| compound | symmetry | theory | remark | result |
|---|---|---|---|---|
| Ca$_3$Nb$_4$O$_{12}$F$_2$ | R$\bar{3}$m, rhombohedral | DFT (r2SCAN) | - | volume of the conventional unit cell (hexagonal axes, 63 atoms) 850.5 Å³ |
| Co$_3$CuNi$_4$ | Cm, monoclinic | DFT (r2SCAN) | - | volume of the conventional unit cell (Z = 2) 171.6 Å³ |
| Rb$_4$Pd | P$\bar{3}$m1, trigonal | r2SCAN+rVV10 | - | volume of the conventional unit cell (15 atoms) 1132 Å³ |
| GeBi$_2$Te$_4$ | R3m, rhombohedral | DFT (LDA) | - | volume of the conventional unit cell (hexagonal axes) 651.6 Å³; number of atoms in the cell 21; volume per atom 31.03 Å³ |
| Li$_2$MgSi$_4$Se$_2$S$_2$ | P$\bar{3}$m1, trigonal | r2SCAN+rVV10 | - | volume of the conventional unit cell 220.8 Å³; number of atoms in the cell 11; volume per atom 20.07 Å³ |
| Zr$_5$As$_2$Te$_4$ | C2/m, monoclinic | r2SCAN+D4 | - | volume of the conventional unit cell (Z = 2) 547.4 Å³ |
| V3W | P4/mmm | DFT (r2SCAN) | - | volume of the conventional unit cell (Z = 1) 55.62 Å³; volume per atom 13.90 Å³ |
| TaMo6 | R-3m | r2SCAN+SOC | - | volume of the conventional unit cell (hexagonal axes) 334.3 Å³; number of formula units Z 3 |
| HfSnGe$_2$O$_8$ | I$\bar{4}$, tetragonal | DFT (PBEsol) | - | volume of the conventional unit cell 247.3 Å³; number of formula units Z 2; volume per atom 10.31 Å³ |
| In$_5$AlN$_4$P$_2$ | R3, rhombohedral | DFT (PBEsol) | - | volume of the conventional unit cell (hexagonal axes) 627.6 Å³; number of atoms in the cell 36; volume per atom 17.43 Å³ |
| SbS$_2$ | P2$_1$, monoclinic | r2SCAN+rVV10 | - | volume of the conventional unit cell 577.2 Å³; number of formula units Z 8 |
| PbHg2Sn2S5 | I4/mmm | DFT (PBE) | doubtful: the cell's symmetry or starting geometry may have kept it from a lower structure | volume of the conventional unit cell (20 atoms) 482.4 Å³ |
| B1 LaS | - | DFT (PBEsol) | - | volume of the conventional unit cell (8 atoms) 195.4 Å³; volume per atom 24.43 Å³ |
| ReNiSiP | Pmn2$_1$, orthorhombic | DFT (r2SCAN) | - | volume of the conventional unit cell 104.2 Å³; number of atoms in the cell 8 |
| Li$_2$Zn$_4$PtNi | R$\bar{3}$m, rhombohedral | PET-OMat-S (machine-learned potential) | - | volume of the conventional unit cell (hexagonal axes, Z = 3) 323.0 Å³ |
| ZnGa$_2$Se$_4$ | P$\bar{4}$2m, tetragonal | MACE-MPA-0 (machine-learned potential) | - | volume of the conventional unit cell 176.9 Å³; number of atoms in the cell 7 |